TaTl5S4Cl2 (space group Amm2, No. 38)
functional: r2SCAN shifted to the HSE06 gap with spin–orbit coupling
static refractive index n(0): 2.45
electronic dielectric constant: 5.98
index of refraction at 589 nm: 2.68
optical anisotropy Δn in the long-wavelength limit: 0.124
589 nm birefringence: 0.183
E_onset (direct absorption, α = 1/μm): 2.65 eV

FrAgCu2Cl4 (space group I222)
functional: r2SCAN+rVV10 shifted to the HSE06 gap
static refractive index n(0): 1.78
electronic dielectric constant: 3.17
index of refraction at 589 nm: 1.82
optical anisotropy Δn in the long-wavelength limit: 0.022
589 nm birefringence: 0.027
Abbe number: 30

C12H38B4N2O6 (space group P-1, No. 2)
functional: r2SCAN+rVV10 shifted to the HSE06 gap
static refractive index n(0): 1.56
electronic dielectric constant: 2.43
index of refraction at 589 nm: 1.57
optical anisotropy Δn in the long-wavelength limit: 0.036
589 nm birefringence: 0.037
Abbe number: 68

ScCoH3 (space group Cmcm)
functional: r2SCAN shifted to the HSE06 gap
static refractive index n(0): 3.98
electronic dielectric constant: 15.9
index of refraction at 589 nm: 4.95
optical anisotropy Δn in the long-wavelength limit: 0.788
589 nm birefringence: 1.426
E_onset (direct absorption, α = 1/μm): 0.95 eV